Y3AsTe2 (space group P-3m1, No. 164) / r2SCAN+rVV10 / energy above the ground-state hull: 30 meV/atom / E_coh: 5.20 eV/atom / Fermi-level density of states: 0.43 per eV per atom / bare electronic specific heat coefficient γ: 6.00 mJ/(mol K²) / ρ_calc: 6.03 g/cm³ / formation energy with SOC: -1.682 eV/atom
HfNiP (space group P-6m2, No. 187) / r²SCAN / energy above the ground-state hull: 0.0 meV/atom / E_coh: 5.96 eV/atom / Fermi-level density of states: 0.54 per eV per atom / bare electronic specific heat coefficient γ: 3.84 mJ/(mol K²) / ρ_calc: 10.36 g/cm³ / formation energy with SOC: -1.157 eV/atom
Sc4RhIn (space group F-43m) / r²SCAN / energy above the ground-state hull: 21 meV/atom / E_coh: 4.59 eV/atom / Fermi-level density of states: 0.53 per eV per atom / bare electronic specific heat coefficient γ: 7.56 mJ/(mol K²) / ρ_calc: 5.06 g/cm³
FeRuIr4 (space group Cmc21) / r²SCAN / energy above the ground-state hull: 71 meV/atom / E_coh: 6.60 eV/atom / Fermi-level density of states: 0.86 per eV per atom / bare electronic specific heat coefficient γ: 12.12 mJ/(mol K²) / ρ_calc: 18.55 g/cm³ / formation energy with SOC: -0.032 eV/atom
MoCr2Ge (space group Ama2) / r²SCAN / energy above the ground-state hull: 78 meV/atom / E_coh: 4.12 eV/atom / Fermi-level density of states: 0.59 per eV per atom / bare electronic specific heat coefficient γ: 5.60 mJ/(mol K²) / ρ_calc: 8.35 g/cm³
Ca3Pt5Ga6 (space group Pmmn, No. 59) / r²SCAN / energy above the ground-state hull: 20 meV/atom / E_coh: 4.60 eV/atom / Fermi-level density of states: 0.47 per eV per atom / bare electronic specific heat coefficient γ: 15.5 mJ/(mol K²) / ρ_calc: 9.89 g/cm³ / formation energy with SOC: -0.890 eV/atom
LiEu4Ti3O12 (space group P-1, No. 2) / r²SCAN / energy above the ground-state hull: 6 meV/atom / E_coh: 6.21 eV/atom / Fermi-level density of states: 0.69 per eV per atom / bare electronic specific heat coefficient γ: 32.6 mJ/(mol K²) / ρ_calc: 6.79 g/cm³
ZrGeSi (space group Cmcm) / r²SCAN / energy above the ground-state hull: 8 meV/atom / E_coh: 5.39 eV/atom / Fermi-level density of states: 0.20 per eV per atom / bare electronic specific heat coefficient γ: 1.44 mJ/(mol K²) / ρ_calc: 6.07 g/cm³
ordered SnTe0.25Se0.5S0.25 (space group P2/m, No. 10) / r2SCAN+rVV10 / energy above the ground-state hull: 74 meV/atom / E_coh: 3.47 eV/atom / Fermi-level density of states: 0.02 per eV per atom / bare electronic specific heat coefficient γ: 0.10 mJ/(mol K²) / ρ_calc: 6.00 g/cm³ / formation energy with SOC: -0.356 eV/atom
Ba12Pd5Cu (space group C2/m) / r2SCAN+rVV10 / energy above the ground-state hull: 20 meV/atom / E_coh: 3.28 eV/atom / Fermi-level density of states: 0.59 per eV per atom / bare electronic specific heat coefficient γ: 25.0 mJ/(mol K²) / ρ_calc: 4.57 g/cm³
MnAgZn2 (space group P4/mmm, No. 123) / r²SCAN / energy above the ground-state hull: 25 meV/atom / E_coh: 2.32 eV/atom / Fermi-level density of states: 0.36 per eV per atom / bare electronic specific heat coefficient γ: 3.40 mJ/(mol K²) / ρ_calc: 8.14 g/cm³
Y5Ru2Te2 (space group Cmce, No. 64) / r2SCAN+rVV10 / energy above the ground-state hull: 20 meV/atom / E_coh: 5.34 eV/atom / Fermi-level density of states: 0.41 per eV per atom / bare electronic specific heat coefficient γ: 8.73 mJ/(mol K²) / ρ_calc: 6.44 g/cm³ / formation energy with SOC: -0.875 eV/atom
Y3GaSn2 (space group Pnma, No. 62) / r²SCAN / energy above the ground-state hull: 90 meV/atom / E_coh: 4.39 eV/atom / Fermi-level density of states: 0.56 per eV per atom / bare electronic specific heat coefficient γ: 7.98 mJ/(mol K²) / ρ_calc: 5.99 g/cm³ / formation energy with SOC: -0.773 eV/atom
ScCrPd6 (space group P4/mmm, No. 123) / r²SCAN / energy above the ground-state hull: 14 meV/atom / E_coh: 4.51 eV/atom / Fermi-level density of states: 0.88 per eV per atom / bare electronic specific heat coefficient γ: 16.56 mJ/(mol K²) / ρ_calc: 10 g/cm³
MgAg3Zn2 (space group Cmmm, No. 65) / r²SCAN / energy above the ground-state hull: 17 meV/atom / E_coh: 2.30 eV/atom / Fermi-level density of states: 0.23 per eV per atom / bare electronic specific heat coefficient γ: 3.18 mJ/(mol K²) / ρ_calc: 8.16 g/cm³
NbSi (space group Pnma) / r²SCAN / energy above the ground-state hull: 60 meV/atom / E_coh: 6.14 eV/atom / Fermi-level density of states: 0.54 per eV per atom / bare electronic specific heat coefficient γ: 2.54 mJ/(mol K²) / ρ_calc: 6.54 g/cm³
LaSeS (space group P4/nmm, No. 129) / r²SCAN / energy above the ground-state hull: 32 meV/atom / E_coh: 5.21 eV/atom / Fermi-level density of states: 0.15 per eV per atom / bare electronic specific heat coefficient γ: 1.08 mJ/(mol K²) / ρ_calc: 5.71 g/cm³
Mg2RhAg2 (space group Cmmm, No. 65) / r²SCAN / energy above the ground-state hull: 74 meV/atom / E_coh: 3.16 eV/atom / Fermi-level density of states: 0.26 per eV per atom / bare electronic specific heat coefficient γ: 3.05 mJ/(mol K²) / ρ_calc: 7.11 g/cm³
YZnGe (space group P6_3/mmc, No. 194) / r²SCAN / energy above the ground-state hull: 0.0 meV/atom / E_coh: 3.93 eV/atom / Fermi-level density of states: 0.18 per eV per atom / bare electronic specific heat coefficient γ: 1.26 mJ/(mol K²) / ρ_calc: 6.24 g/cm³
Ti4InC2Bi (space group P-6m2, No. 187) / r²SCAN / energy above the ground-state hull: 49 meV/atom / E_coh: 5.52 eV/atom / Fermi-level density of states: 0.39 per eV per atom / bare electronic specific heat coefficient γ: 7.28 mJ/(mol K²) / ρ_calc: 7.24 g/cm³ / formation energy with SOC: -0.676 eV/atom
Ca2MnRh2 (space group C2/c, No. 15) / r²SCAN / energy above the ground-state hull: 0.0 meV/atom / E_coh: 4.07 eV/atom / Fermi-level density of states: 0.42 per eV per atom / bare electronic specific heat coefficient γ: 4.95 mJ/(mol K²) / ρ_calc: 5.43 g/cm³
TaMn4Ni15 (space group P4/mmm, No. 123) / r²SCAN / energy above the ground-state hull: 6 meV/atom / E_coh: 4.76 eV/atom / Fermi-level density of states: 0.46 per eV per atom / bare electronic specific heat coefficient γ: 22.0 mJ/(mol K²) / ρ_calc: 9.36 g/cm³ / formation energy with SOC: -0.225 eV/atom
Pd14ZnAl (space group P4/mmm) / r²SCAN / energy above the ground-state hull: 10 meV/atom / E_coh: 4.16 eV/atom / Fermi-level density of states: 1.12 per eV per atom / bare electronic specific heat coefficient γ: 42.4 mJ/(mol K²) / ρ_calc: 11.17 g/cm³
MnPt5As (space group P4/mmm) / r²SCAN / energy above the ground-state hull: 0.0 meV/atom / E_coh: 5.36 eV/atom / Fermi-level density of states: 0.40 per eV per atom / bare electronic specific heat coefficient γ: 6.65 mJ/(mol K²) / ρ_calc: 16.59 g/cm³ / formation energy with SOC: -0.397 eV/atom